Sc6NiRu2 (Fmmm, no. 69) by DFT-r2SCAN -> E_hull 38 meV per atom, atomisation energy per atom 5.01 eV/atom, electronic density of states at the Fermi level N(E_F) 0.38 per eV per atom, Sommerfeld constant without mass enhancement 8.01 mJ/(mol K²), volumetric mass density 4.99 g/cm³
Fe2Pd3Pt (Cmmm, no. 65) by DFT-r2SCAN -> E_hull 37 meV per atom, atomisation energy per atom 4.73 eV/atom, electronic density of states at the Fermi level N(E_F) 0.63 per eV per atom, Sommerfeld constant without mass enhancement 8.94 mJ/(mol K²), volumetric mass density 12.17 g/cm³, SOC-corrected formation energy -0.176 eV/atom